cubic TbZn(100)/tetragonal YSi2(001) junction / r²SCAN+rVV10 / work of separation 2.87 J m-2 / minimum interfacial distance 2.67 Å / CPD -1.33 eV
monoclinic RbCuPdS5 (space group P21/m) / r²SCAN+rVV10 / magnetization M 0.00 μ_B/atom
monoclinic Ag2ZnSiS2TeSe (space group Cm) / hybrid DFT (HSE06) / atomic volume 24.0 Å3/atom
amorphous Al2O3–crystalline TaW interface, interfacial oxygen 7 nm⁻² / DFT (r2SCAN) (remark: a learned potential made the glass; this method failed its lab check) / effective work function 4.568 eV
monoclinic RbCoVSe3 (space group P21/m) / DFT (r2SCAN) / magnetization M 0.00 μ_B/atom
orthorhombic TiTa3 (space group Immm), partner: MgO(001), face: (1 1 0) / DFT (r2SCAN) / Wad on MgO(001) (r2SCAN) 1.48 J m-2 / r2SCAN ratio of work of adhesion on MgO(001) to work of cohesion 0.28
cubic Ir7Ni (space group Fm-3m), -1.5% strain applied along the [110] axis / DFT (r2SCAN) / calculated band gap 0.00 eV
monoclinic CuSnF6 (space group C2/c) / DFT (r2SCAN) / Cu a-axis RMS displacement at 298 K 0.109 Å / b-axis RMS displacement of Cu at 298 K 0.092 Å / root-mean-square displacement of copper along the c axis at 298 K 0.089 Å / Sn a-axis RMS displacement at 298 K 0.087 Å / b-axis RMS displacement of Sn at 298 K 0.091 Å / root-mean-square displacement of tin along the c axis at 298 K 0.080 Å
monoclinic Ca3Al2As4 (space group C2/c), aluminum antisite on the calcium site (Al_Ca), Wyckoff 4e, x = 0, y = 0.1, z = 0.25 / r²SCAN with HSE06 band edges / (+1/0) defect level above the top of the valence band 0.89 eV / (+1/0) defect level below the bottom of the conduction band 0.84 eV / (0/-1) defect level above the top of the valence band 1.20 eV / (0/-1) defect level below the bottom of the conduction band 0.53 eV
trigonal AgZrSe2 (space group P-3m1) / HISS (remark: without LO-TO splitting) / highest phonon wavenumber at q = 0 (without LO–TO splitting) 249 cm^-1
La4Ir11 (space group C2/m) / DFT (r2SCAN) / modulus of rigidity (G) 63 GPa / E-modulus 170 GPa
rhombohedral Sn4SiGe3 (space group R3m) / hybrid DFT (HSE06) / near-Fermi-level density of states (DOS, window half-width ≈ 0.2 eV) 0.051 states/eV per atom